Calculated properties

Calculations on VPd6In [P4/mmm] (at 5 GPa) with PBEsol+DMFT yield a largest lasting magnetic moment of any d shell in the paramagnetic regime of 1.064 Bohr magnetons, a maximum instantaneous local moment of a d shell of 2.152 Bohr magnetons and a quasiparticle mass enhancement factor m*/m_b of 1.872.
Calculations on VPtSe3Te [Pm] with PBEsol+DMFT yield a largest lasting magnetic moment of any d shell in the paramagnetic regime of 1.226 Bohr magnetons and a maximum instantaneous local moment of a d shell of 2.030 Bohr magnetons.
Calculations on In2TaTi3C2 [P3m1, no. 156] with PBEsol+DMFT yield a largest lasting magnetic moment of any d shell in the paramagnetic regime of 0.076 Bohr magnetons, a maximum instantaneous local moment of a d shell of 1.561 Bohr magnetons and a quasiparticle mass enhancement factor m*/m_b of 1.090.
With PBEsol+DMFT, we obtain for CoIr4Ta3 [P4/mmm, no. 123] a largest lasting magnetic moment of any d shell in the paramagnetic regime of 1.255 Bohr magnetons, a maximum instantaneous local moment of a d shell of 1.813 Bohr magnetons and a quasiparticle mass enhancement factor m*/m_b of 1.753.
Calculations on MnSe [Cmc21, no. 36] with PBEsol+DMFT yield a largest lasting magnetic moment of any d shell in the paramagnetic regime of 4.776 Bohr magnetons and a maximum instantaneous local moment of a d shell of 4.799 Bohr magnetons.
Calculations on hexagonal MoP with PBEsol+DMFT yield a largest lasting magnetic moment of any d shell in the paramagnetic regime of 0.051 Bohr magnetons, a maximum instantaneous local moment of a d shell of 1.716 Bohr magnetons and a quasiparticle mass enhancement factor m*/m_b of 1.088.
With PBEsol+DMFT, we obtain for AgMnInS3 [P1] a largest lasting magnetic moment of any d shell in the paramagnetic regime of 4.710 Bohr magnetons and a maximum instantaneous local moment of a d shell of 4.742 Bohr magnetons.
With PBEsol+DMFT, we obtain for Ga2Co3Fe [Cmmm, no. 65] a largest lasting magnetic moment of any d shell in the paramagnetic regime of 2.545 Bohr magnetons and a maximum instantaneous local moment of a d shell of 2.756 Bohr magnetons.